DFT results

According to r2SCAN, SrMnNiP2 (I-4m2) has a permittivity at 633 nm (ε1) of 5.2 and a permittivity at 633 nm (ε2) of 9.8. At the r2SCAN+rVV10 level, C17H12ClNO5 (P-1) shows a volume of 10.1 Å³/atom. At the r2SCAN+rVV10 level, Zr5Si3 (10-10) deposited on HgCdTe2 (100) [zincblende (110)] (remark: this method failed a lab check: work of separation) shows a work of separation of 2.25 J/m². At the r2SCAN with HSE06 band edges level, tin on the zinc site (SnZn) in wurtz-kesterite Li2ZnSnSe4 (at the defect's most favorable μ limit) shows a formation energy with Fermi level in mid gap of 0.83 eV. At the r2SCAN level, CaFeRh (Imma) shows a net moment of 0.00 μB/atom. At the r2SCAN level, an isolated V solute atom in MnP-type NiSi (remark: it replaces Ni; with a chemical potential of -0.85 eV for the replaced atom) shows a heat of solution from its element of 0.37 eV. According to PBEsol, FeCoPt4Ni4 (P4mm) has a bulk modulus of 246 GPa. According to LDA, Pb5HgSe3Te3 (P3m1) (remark: doubtful: the gap is so narrow that the bands may be inverted) has a hole mass (harmonic mean over directions) of 0.335 m_e.